First-principles data

formula & space group & system & method & volume [Å³/atom] \\
\hline
VPdPt & Pmmm & 1 + 1 superlattice & PET-MAD-S 1.6 (machine-learned potential) & 14.2 \\
tetragonal Sc5SiS4 & I4/m & - & r2SCAN & 18.3 \\
YIn2ScO6 & P1 & - & vdW-DF3-opt1 & 13.2 \\
monoclinic BiGa2AlSe6 & C2/c & - & r²SCAN+rVV10 & 28.5 \\
TlTcCl4 & P-1 & - & r²SCAN+rVV10 & 26.4 \\
triclinic Zn3Ni5Fe16O32 & P1 & - & r²SCAN+U & 10.6 \\
monoclinic NbSiP & C2/m & - & r2SCAN & 15.7 \\
Ti0.5Al1.5O3 & P-1 & random alloy & r²SCAN+U & 9.1 \\